DFT results

Crystal, Symmetry, Functional, Result
Zn2SrBa3O6, C2, DFT (r2SCAN), conventional cell volume (24 atoms) 407.3 Å³; volume per atom 16.97 Å³
AlSnO3, P-31m, DFT (r2SCAN), conventional cell volume 138.1 Å³; number of atoms in the cell 10; volume per atom 13.81 Å³
La2SSe2, C2/m, DFT-PBEsol, cell volume 647.1 Å³; number of formula units Z 4
In4HgAs4Se, R3m, SOGGA, "volume of the conventional unit cell (hexagonal axes, 30 atoms) 842.4 Å³; volume per atom 28.08 Å³"
Ag2HgMg3, P4/mmm, SevenNet-0 (machine-learned potential), cell volume V 116.9 Å³; number of formula units Z 1
V8ZnMg7O16, P-1, hybrid DFT (HSE06), conventional cell volume 307.5 Å³; number of formula units Z 1
PtKRbC2, P3m1, rev-vdW-DF2, volume of the conventional unit cell 125.9 Å³; number of atoms in the cell 5
Sn3Ge3N8, R3, DFT-PBE, unit-cell volume (hexagonal axes) 567.5 Å³; number of atoms in the cell 42
Ga2Zr2Fe, P4/mbm, DFT (r2SCAN), volume of the conventional unit cell 177.0 Å³; number of atoms in the cell 10
AlAg2BSe4, I-4, DFT (r2SCAN), unit cell volume (Z = 2) 349.6 Å³
Bi2CdMg2, P-4m2, DFT (r2SCAN), volume of the unit cell (Z = 1) 158.9 Å³; volume per atom 31.79 Å³
TiTa3NbC4, Cm, DFT-PBEsol, volume of the unit cell 214.2 Å³; number of formula units Z 2